With r2SCAN+D3(BJ), we obtain for CdRb2FCl3 (Immm, orthorhombic) a unit cell volume of 379.0 Å³, a number of formula units Z of 2 and a volume per atom of 27.07 Å³. With GGA-PBEsol, we obtain for In4TlIBr4 (Imm2, orthorhombic) a unit cell volume (Z = 2) of 709.4 Å³. Calculations on NiGeSb (P21/c, monoclinic) with r2SCAN+rVV10 yield a unit cell volume of 213.4 Å³ and a number of formula units Z of 4. Calculations on TaZrYLu (Pmm2, orthorhombic) with r²SCAN yield a conventional cell volume (4 atoms) of 98.66 Å³ and a volume per atom of 24.67 Å³. Calculations on Ge7Se6Te (C2/m) with r²SCAN yield a unit cell volume (28 atoms) of 639.3 Å³ and a volume per atom of 22.83 Å³. With r²SCAN, we obtain for Zn3Mg2SeSTe3 (C2221, orthorhombic) a unit cell volume of 1086 Å³ and a number of formula units Z of 4. With r²SCAN, we obtain for SnCuZr (Pnma, orthorhombic) a volume of the conventional unit cell of 223.9 Å³ and a number of atoms in the cell of 12. Calculations on Al2CaSe4 (I422, tetragonal) with GGA-PBEsol yield a cell volume (Z = 2) of 340.1 Å³ and a volume per atom of 24.30 Å³. With rVV10, we obtain for SnSe (R-3m, rhombohedral) a cell volume (hexagonal axes) of 360.5 Å³ and a number of atoms in the cell of 12. With r²SCAN, we obtain for RuBa2O6 (Imm2, orthorhombic) a unit cell volume of 527.0 Å³ and a number of atoms in the cell of 36. Calculations on TlReS4 (I41/amd) with revTPSS yield a conventional cell volume of 724.3 Å³, a number of formula units Z of 4 and a volume per atom of 30.18 Å³. With GGA-PBEsol, we obtain for HfGeSi2O8 (P3m1, trigonal) a unit cell volume (12 atoms) of 247.9 Å³. With HSE, we obtain for AlNi3LiO5 (C2/m, monoclinic) a volume of the unit cell of 346.0 Å³ and a number of atoms in the cell of 40. Calculations on NaCl-type ScS with PET-OMAD-S (machine-learned potential) yield a conventional cell volume (8 atoms) of 136.2 Å³ and a volume per atom of 17.02 Å³. Calculations on chalcopyrite AlAgSe2 (I-42d, tetragonal) with GGA-PBE yield a conventional cell volume of 404.2 Å³, a number of formula units Z of 4 and a volume per atom of 25.26 Å³. Calculations on Ga3Y4BN8 (P3m1) with GGA-PBEsol yield a volume of the unit cell (Z = 1) of 223.8 Å³. With SevenNet-0 (machine-learned potential), we obtain for Au3RhHf2 (P4mm, tetragonal) a cell volume V (Z = 1) of 108.8 Å³. With rev-vdW-DF2, we obtain for AlIn2N3 (C2/m) a unit cell volume of 408.3 Å³ and a number of formula units Z of 4. Calculations on RhCuSrS3 (P-31m, trigonal) with r²SCAN yield a cell volume V (12 atoms) of 235.8 Å³ and a volume per atom of 19.65 Å³. With EAM (force field), we obtain for NiFe7 (Cmmm, orthorhombic) a conventional cell volume (16 atoms) of 184.8 Å³. Calculations on NbTaLi2O6 (P4/m, tetragonal) with GGA-PBE yield a cell volume of 115.7 Å³ and a number of formula units Z of 1. Calculations on PtRuZrSi2 (I-4m2, tetragonal) with MS2 yield a volume of the unit cell (10 atoms) of 153.8 Å³. Calculations on ZrNbFeCoSnTe (R3m) with r2SCAN+rVV10 yield a unit cell volume (hexagonal axes) of 321.1 Å³ and a number of atoms in the cell of 18. Calculations on FeMnS2 (P-4m2, tetragonal) with rVV10 (remark: doubtful) yield a cell volume of 71.96 Å³ and a number of formula units Z of 1. Calculations on SrBa2I6 (P-62m, hexagonal) with r2SCAN+rVV10 yield a unit-cell volume of 358.1 Å³, a number of atoms in the cell of 9 and a volume per atom of 39.79 Å³. Calculations on RbOH (P21/m, monoclinic) with LDA yield a cell volume V (Z = 2) of 91.28 Å³. With SevenNet-l3i5 (machine-learned potential), we obtain for Ni2MnAl (P4/mmm) a cell volume V of 48.05 Å³ and a number of formula units Z of 1. With PBE+D3(BJ), we obtain for InB5N6 (P-6m2) a cell volume V (12 atoms) of 134.3 Å³. Calculations on ZnPd (P213, cubic) with GGA-PBE yield a unit cell volume (8 atoms) of 119.1 Å³. Calculations on InGeI2Br (Cm, monoclinic) with r2SCAN+rVV10+SOC yield a conventional cell volume of 696.4 Å³ and a number of formula units Z of 4. With r2SCAN+D3(BJ), we obtain for RbBa2TaO5 (Immm) a unit cell volume (18 atoms) of 316.7 Å³. Calculations on La2Zn2AsP (C2/m) with r²SCAN yield a conventional cell volume of 521.2 Å³, a number of formula units Z of 4 and a volume per atom of 21.72 Å³.